DFT results

## Sr3WO6 (strontium tungsten oxide) (P21/c, #14)
r2SCAN+U, scaled to measurement results
r2SCAN+U-derived photon energy of Mn(II) emission: 1.99 eV

## X2-Y2SiO5 (C2/c), F on O's site, site 8f at 0.09 0.5 0.14
HSE06 results
trap level E_t − E_v (+/−): 5.01 eV
trap depth E_c − E_t (+/−): 1.49 eV